Simulation summary

At the DFT (r2SCAN) level, InGaAl₂O₆ (indium gallium aluminum oxide) (space group C2/c) shows a bulk modulus of 125 GPa.
At the DFT (r2SCAN) level, LiSbTeO6 (space group P-31c) shows a density of 5.32 g/cm³ and an energy above competing phases of 0 meV/atom.
According to DFT (r2SCAN), CsPt(PO₄)₂ (space group R3̄) has a resistivity times mean free path along worst axis of 793 ×10⁻¹⁶ Ω m² and a spin polarisation of current of -94 %.
At the hybrid DFT (HSE06) level, Na₂Li₂SrBi₂ intermetallic (space group R3̄m) shows a theoretical band gap of 0.87 eV.
According to r2SCAN with HSE06 band edges, Cr3Si on BeTe(001) (remark: this method failed a lab check: a barrier's change between two contacts on one III–V crystal; this method failed a lab check: a barrier's change between two nitrides or other such compounds on Si or Ge) has an electron barrier of 2.30 eV and a hole barrier of 0.104 eV.
At the DFT (r2SCAN) level, neptunium dodecaboride (space group Fm3̄m) shows a wavelength (dip in reflectance) of 510 nm and a reflectance (dip in reflectance) of 41 %.
According to DFT (r2SCAN), Ag₂CuAu₉ intermetallic (space group C2/m) (+0.75% equibiaxial strain in (100)) has a volume of 17.1 Å³ per atom.
According to r2SCAN+rVV10, Gd₄Sb₃ (gadolinium antimonide) (space group I4̄3d) has a volume of 28.4 Å³ per atom.